{"formula": "CoFe3Nb2", "sg": "P63/mmc, #194", "case": "element: Fe", "xc": "r2SCAN meta-GGA", "site-to-site spread in ⁵⁷Fe isomer shift (δ_max − δ_min) [mm/s]": 0.00, "line separation of the ⁵⁷Fe quadrupole doublet [mm/s]": 0.57}